Simulation summary

Ge2InScTe5 (space group P-3m1) by LDA → conventional cell volume 495.6 Å³, number of formula units Z 2
Zn3Pd (space group Cmcm, orthorhombic) by PET-OMat-S (machine-learned potential) → conventional cell volume 234.2 Å³, number of atoms in the cell 16, volume per atom 14.64 Å³
CaAuSb (space group P63/mmc) by LDA → conventional cell volume 143.2 Å³, number of formula units Z 2
ScYCTe (space group P-6m2, hexagonal) by r2SCAN → conventional cell volume 162.8 Å³, number of formula units Z 2, volume per atom 20.35 Å³
Sn3Ag3Cu4 (space group P3m1, trigonal) by r2SCAN → conventional cell volume (10 atoms) 187.3 Å³
Na2K4AsP (space group P-6m2, hexagonal) by PET-OMat-S+D3(BJ) (machine-learned potential) → conventional cell volume 241.6 Å³, number of formula units Z 1
ZnHg2Cd2Te5 (space group Imm2, orthorhombic) by PET-OMat-S (machine-learned potential) → conventional cell volume 702.7 Å³, number of atoms in the cell 20
Li2TeO4 (space group P4122, tetragonal) by r2SCAN+D4 → conventional cell volume 298.8 Å³, number of formula units Z 4, volume per atom 10.67 Å³
Bi4ZrScY2 (space group P2/m, monoclinic) by r2SCAN+rVV10 → conventional cell volume (8 atoms) 229.5 Å³
PtRbCsH2 (space group R3m, rhombohedral) by WC → conventional cell volume (hexagonal axes) 430.2 Å³, number of formula units Z 3, volume per atom 28.68 Å³
Ge5SiN8 (space group I-4, tetragonal) by PET-OMAD-S (machine-learned potential) → conventional cell volume (28 atoms) 307.9 Å³
TiHf3Si2C6 (space group P31m, trigonal) by PET-OMAD-S (machine-learned potential) → conventional cell volume 156.1 Å³, number of atoms in the cell 12
ZnCu2GeTe4 (space group I-4, tetragonal) by SevenNet-l3i5 (machine-learned potential) → conventional cell volume (Z = 2) 447.6 Å³
CuCoFe2 (space group Pmmm, orthorhombic) by MACE-MPA-0 (machine-learned potential) → conventional cell volume 46.78 Å³, number of atoms in the cell 4, volume per atom 11.70 Å³
RbK3Na2As2 (space group P3m1) by r2SCAN+rVV10 → conventional cell volume (8 atoms) 260.3 Å³
InGaAsSb (space group P3m1, trigonal) by PBEsol → conventional cell volume 340.8 Å³, number of formula units Z 3